Calculated properties

| formula | space group | method | remark | result |
|---|---|---|---|---|
| Hf7TiMo2Ir6 | C2, #5 | r²SCAN | - | unit cell volume 545.7 Å³; number of formula units Z 2 |
| HgCoAlO4 | Imma, #74 | PBE+U | - | unit cell volume (Z = 4) 311.4 Å³; volume per atom 11.12 Å³ |
| MoCu3 | Pmmn, #59 | PBEsol | - | unit cell volume (Z = 2) 99.50 Å³; volume per atom 12.44 Å³ |
| Ni2InSbO6 | R3, #146 | r²SCAN+U | - | unit cell volume (hexagonal axes, 30 atoms) 333.0 Å³; volume per atom 11.10 Å³ |
| BaCu2Se2 | I41/amd, #141 | LDA | - | unit cell volume 518.6 Å³; number of formula units Z 4 |
| Ag5In3 | C2/m, #12 | r²SCAN | doubtful: the cells may differ in a second way, such as a distortion that only some of them made, so their differences needn't come from the stated change | unit cell volume 311.7 Å³; number of formula units Z 2 |
| K2Zn5As4 | Cmcm | r²SCAN+rVV10 | - | unit cell volume 928.8 Å³; number of atoms in the cell 44 |
| TaNbMo2 | P4/mmm, #123 | SevenNet-l3i5 (machine-learned potential) | - | unit cell volume 68.01 Å³; number of formula units Z 1 |
| W3ZrS4Se4 | P3m1, #156 | GFN1-xTB (tight binding) | - | unit cell volume 227.4 Å³; number of atoms in the cell 12 |
| Cd3ZnS2Se2 | Cmm2, #35 | r²SCAN | - | unit cell volume (16 atoms) 407.2 Å³; volume per atom 25.45 Å³ |
| MnFeAl4 | P4/mmm, #123 | r²SCAN | - | unit cell volume (6 atoms) 79.98 Å³ |
| HfWO5 | Cm, #8 | PBEsol | - | unit cell volume 197.7 Å³; number of formula units Z 2 |